Computed values

* monoclinic barium uranium oxide (Ba₄U₃O₁₀) [C2]: r2SCAN+U CBM effective mass 2.30 m_0
* tetragonal intermetallic Ta₃W₂Ru [P4/mmm]: r²SCAN 450 nm reflectance 55 %, 550 nm reflectance 58 %, 633 nm reflectance 60 %, 650 nm reflectance 59 %
* rhombohedral Y₂SSe₂ [R3m]: rev-vdW-DF2 CBM effective mass 0.67 m_0
* amorphous Se-Si-As (17 at.% Si and 11 at.% As, balance Se): r2SCAN+D3 (remark: a learned potential made the glass) formation energy per atom (ΔE_f) -0.206 eV/atom
* hexagonal intermetallic PtZn₂Ga [P6₃/mmc]: r²SCAN g(E_F) 0.21 per eV per atom
* Na2CaPuCl8 [P2/m]: r2SCAN+rVV10 hole effective mass at 22° from [101] 9.0 m_0, hole effective mass at 19° from [101̄] 14 m_0
* monoclinic CrV₂Te₃Se [Cm]: r²SCAN E_form -0.64 eV/atom
* Zr4MoCo [I422]: PBEsol reflectivity at 589 nm 63.63 %, refractive index at 589 nm 3.292, imaginary part of the refractive index at 589 nm 4.218, refractive index at 193 nm 0.922, imaginary part of the refractive index at 193 nm 2.426
* monoclinic Cu₂Al₂S₃Te [C2], (100) in-plane biaxial strain of +2.25%: PET-MAD-S 1.6 (machine-learned potential) volume 20.7 Å³ per atom
* In4AlPAs4 [Imm2], at 1.5 GPa: evGW@r2SCAN calculated bandgap energy 1.15 eV
* orthorhombic hafnium rhodium silicide (HfRhSi) [Pnma]: r²SCAN lightness in the CIE L*a*b* color space 76, CIELAB a* (+ red, − green) 2, CIELAB yellow-blue coordinate b* 6, colour coordinate C* (CIELAB) 6
* monoclinic intermetallic MgGa₅(110) slab [C2/m], 3.7 Å thick layer: BEEF-vdW (remark: doubtful: it includes the strain energy of another functional's geometry) surface formation energy 0.63 J/m^2
* orthorhombic silver palladium oxide (Ag₂PdO₂) [Immm]: r²SCAN Ag RMS displacement per axis at 298 K 0.136 Å, Pd RMS displacement per axis at 298 K 0.101 Å, O RMS displacement per axis at 298 K 0.122 Å
* orthorhombic scandium selenide (Sc₃Se₄) [Cmmm]: r²SCAN 450 nm reflectance 32 %, 550 nm reflectance 28 %, 633 nm reflectance 21 %, 650 nm reflectance 19 %
* rhombohedral Sr₆YAl(BO₃)₆ [R3̄]: r²SCAN RMS displacement per Cartesian direction of Sr atoms at 0 K 4.0 pm, RMS displacement per Cartesian direction of Sr atoms at room temperature 8.4 pm, RMS displacement per Cartesian direction of Y atoms at 0 K 3.7 pm, RMS displacement per Cartesian direction of Y atoms at room temperature 7.4 pm
* Cd3ZnSe3Te [Cm], at 3 GPa: PBEsol lowest optical-branch frequency at the BZ center (negative for an imaginary mode) 19.62 1/cm
* Sr2NiPt [Amm2]: r²SCAN minimum Ni–Pt interatomic distance 2.41 Å, minimum Sr–Ni interatomic distance 3.01 Å, minimum Sr–Pt interatomic distance 3.07 Å
* monoclinic intermetallic Sr₂Au₉Al₃ [C2/c]: r²SCAN electric field gradient V_zz at Sr -1.70 ×10²¹ V/m², electric field gradient asymmetry η at the strontium nucleus 0.19, absolute value of eQV_zz/h at the strontium nucleus 12.6 MHz, highest nuclear quadrupole resonance frequency of strontium 2.09 MHz
* orthorhombic intermetallic Y₆Mg₅Sn(110) slab [Cmmm]: r²SCAN surface formation energy 1.11 J/m^2
* tetragonal rubidium cesium niobium oxide (Rb₂CsNbO₄) [I4̄2m]: PBEsol lowest optical-branch frequency at the BZ center (negative for an imaginary mode) 49.21 1/cm
* monoclinic lithium yttrium bismuth sulfide (Li₂YBiS₄) [P2/m]: r²SCAN m_h at 15° to [001] 0.22 m_0, hole mass 15° off the bc-plane normal 0.83 m_0, hole effective mass along the b axis 1.1 m_0
* Al3As2Sb [P3m1]: TASK hole effective mass (harmonic mean over directions) 0.281 m_0
* La6Zn2Ga [Fmmm]: r²SCAN net magnetization 0.34 Bohr magnetons per atom
* orthorhombic intermetallic V₆Ir₃Rh [Amm2]: PBEsol mean density of states in a window of roughly ±0.4 eV centred on E_F 0.934 states/eV per atom, mixing enthalpy with respect to I4/mmm V₃Rh₂ and I4/mmm V₃Ir₂ -3.068 meV/atom
* tetragonal barium zirconium oxide (BaZrO₃) [I4/mcm], V_Zr: r2SCAN with HSE06 band edges (0/+) charge transition level above the VBM 1.32 eV, (0/+) charge transition level below the CBM 3.38 eV, (4-/0) charge transition level above the VBM 1.41 eV, (4-/0) charge transition level below the CBM 3.29 eV
* monoclinic CuPdP₂O₇ [C2/c]: r²SCAN (remark: without LO-TO splitting) ω_max(Γ) 1192 1/cm
* orthorhombic barium molybdenum fluoride (BaMoF₅) [P2₁2₁2₁]: r2SCAN+U calculated bandgap energy 4.43 eV
* cubic niobium iron antimonide (Nb₁₅Fe₁₆Sb₁₆) [I4̄3m]: r²SCAN modulus of elasticity in shear 80 GPa, Young's modulus (Y) 207 GPa
* trigonal EuGa₂Si₂O₈ [P3̄], at a temperature of 300 K: r²SCAN lattice thermal conductivity κ_L 2.7 W m⁻¹ K⁻¹, isotopically pure κ_ph 2.7 W m⁻¹ K⁻¹, lattice thermal conductivity at a grain size of 100 nm 2.1 W m⁻¹ K⁻¹, phonon thermal diffusivity 1.3 mm²/s, volumetric heat capacity at constant volume 2.02 MJ/(m³ K), heat-capacity-weighted mean anharmonic linewidth relative to frequency (%) 2.7
* trigonal magnesium zinc oxide (MgZn₇O₈) [P3m1], N_O, 1b position, fractional coordinates 1/3, 2/3, 0.88: r2SCAN with HSE06 band edges (remark: further charges may be stable) (-/0) charge transition level above the VBM 1.72 eV, (-/0) charge transition level below the CBM 1.10 eV
* YScO3 [Pnma]: HSE06 electronic dielectric constant 4.07, optical refractive index 2.02, birefringence Δn 0.046, sub-gap reflectivity R 0.114, optical polarizability 7.40 Å³ per formula unit
* monoclinic tantalum niobium nitride (TaNb₃N) [P2/m]: r²SCAN unscreened Drude plasma energy 4.05 eV, minimum unscreened plasma energy over polarizations 3.89 eV, lowest plasmon energy 20.73 eV, localized surface plasmon resonance quality factor −ε_1/ε_2 at 633 nm 0.06, solar absorptance at zero transmittance 40 %, visible light transmittance of a 10 nm film 19 %